Q: What does r²SCAN+U give for LiRaVF6 (space group C2)?
A: The electron mass (along [101]) is 48 m_e.

Q: What does r²SCAN+U give for TlFeCrF6 (space group Cc)?
A: The electron mass (at 25° from a) is 5.4 m_e, the electron mass (along b) is 6.0 m_e and the electron mass (along [101]) is 7.5 m_e.

Q: What does r²SCAN+U give for V3O(PO4)3 (space group P2_1/m)?
A: The electron mass (along b) is 4.1 m_e.

Q: What does r²SCAN+rVV10 give for Tl3BiO3 (space group P21/m)?
A: The electron mass (along b) is 0.16 m_e, the electron mass (at 15° from [101]) is 0.28 m_e and the electron mass (at 23° from [10−1]) is 0.64 m_e.

Q: What does r²SCAN+U give for Cs2CoPd3F12 (space group P-1)?
A: The electron mass (at 9° from c) is 2.7 m_e, the electron mass (at 11° from the normal to the ac plane) is 5.9 m_e and the electron mass (at 25° from the normal to the bc plane) is 25 m_e.

Task: estimate the r²SCAN result for K2Y4Cu4Se9 (space group C2/m).
Answer: electron mass (along b) 0.29 m_e and electron mass (along a) 1.0 m_e

Q: What does r²SCAN+rVV10 give for KCaAsO4·8H2O (space group Amm2)?
A: The electron mass (along c) is 0.55 m_e, the electron mass (along b) is 0.55 m_e and the electron mass (along a) is 0.57 m_e.

Task: estimate the r²SCAN result for LuYO3 (space group C2).
Answer: electron mass (along b) 0.52 m_e and electron mass (across that direction) 0.51 m_e